Simulation summary

lanthanum indium oxide [P2₁/m] by HSE06 => cell volume V 163.5 Å³, number of formula units Z 2
Mo₃S₄Se₂ [P3m1] by rev-vdW-DF2 => cell volume V 166.6 Å³, number of atoms in the cell 9
La2GeCl2 [R-3m] by r2SCAN+rVV10 => cell volume V (hexagonal axes, 15 atoms) 459.0 Å³, volume per atom 30.60 Å³
La₈SiGeP₄Se₂ [P1̄] by PET-MAD-S 1.6 (machine-learned potential) => cell volume V 456.8 Å³, number of formula units Z 1
BAlAs₂ [P3̄m1] by MACE-MPA-0 (machine-learned potential) => cell volume V (Z = 1) 62.89 Å³
Hf₃Eu₃Sb₄ [C2/m] by r2SCAN => cell volume V (120 atoms) 3500 Å³, volume per atom 29.17 Å³
RuTi₁₆Mg₁₅O₄₈ [R3] by r2SCAN => cell volume V (hexagonal axes, Z = 3) 2458 Å³
MoTaV₂P₄ [P6̄m2] by PBE => cell volume V (16 atoms) 229.3 Å³
Bi₂Sb₂S₃Te₃ [R3m] by SevenNet-0+D3(BJ) (machine-learned potential) => cell volume V (hexagonal axes) 850.7 Å³, number of formula units Z 3
VSn₃O₅ [P2₁/c] by r2SCAN+U+rVV10 => cell volume V (Z = 8) 1115 Å³, volume per atom 15.49 Å³
ordered Mg₀.₂₅Zn₀.₇₅S [I4̄2m] by r2SCAN => cell volume V (16 atoms) 325.1 Å³, volume per atom 20.32 Å³
HgCd4Te5 [R3m] by r2SCANh => cell volume V (hexagonal axes) 1053 Å³, number of formula units Z 3